Calculations on intermetallic NiGa2 (P-3m1, No. 164) with MACE-MPA-0 (machine-learned potential) yield a wavenumber of the lowest-lying optical phonon at the Brillouin zone centre (negative if imaginary) of 75.34 cm^-1. Calculations on indium (Cmce, No. 64) with PBE+D3 yield a wavenumber of the lowest-lying optical phonon at the Brillouin zone centre (negative if imaginary) of 48.29 cm^-1. Calculations on silicon carbide (P3m1, No. 156) with DFT (PBEsol) yield a wavenumber of the lowest-lying optical phonon at the Brillouin zone centre (negative if imaginary) of 174.5 cm^-1, a Tr(κ_L)/3 at room temperature of 296.8 W/(m K), a basal-plane (⊥ c) lattice thermal conductivity at room temperature of 343.1 W/(m K), a lattice thermal conductivity in the c direction at room temperature of 204.4 W/(m K) and a κ_l,avg (300 K, no isotope scattering) of 333.5 W/(m K). When SiC (4H, P63mc) is measured, the thermal conductivity is 4.9 W/(cm K) (298 K, high purity) and the thermal conductivity is 345 W/(m K) (single crystal, along c, 300 K, semi-insulating). When SiC (6H, P63mc) is measured, the thermal conductivity is 4.9 W/(cm K) (in the basal plane, 298 K). Calculations on AlBP2 (R3m, No. 160) with DFT (PBEsol) yield a wavenumber of the lowest-lying optical phonon at the Brillouin zone centre (negative if imaginary) of 128.5 cm^-1, a Tr(κ_L)/3 at room temperature of 60.92 W/(m K), a basal-plane (⊥ c) lattice thermal conductivity at room temperature of 61.76 W/(m K), a lattice thermal conductivity in the c direction at room temperature of 59.24 W/(m K) and a κ_l,avg (300 K, no isotope scattering) of 61.78 W/(m K). With PET-OMat-S (machine-learned potential), we obtain for TaSbS2 (P-6m2, No. 187) a wavenumber of the lowest-lying optical phonon at the Brillouin zone centre (negative if imaginary) of 47.86 cm^-1. Calculations on Zn2SeTe (P3m1) (-1.5% biaxial strain in the (11-20) plane) with DFT (PBEsol) yield a wavenumber of the lowest-lying optical phonon at the Brillouin zone centre (negative if imaginary) of 40.80 cm^-1. With SevenNet-0 (machine-learned potential), we obtain for the aluminum zirconium carbide AlZrC2 (R-3m, No. 166) a wavenumber of the lowest-lying optical phonon at the Brillouin zone centre (negative if imaginary) of 207.1 cm^-1. Calculations on sodium oxide (Fm-3m, No. 225) with DFT-LDA yield a wavenumber of the lowest-lying optical phonon at the Brillouin zone centre (negative if imaginary) of 255.4 cm^-1.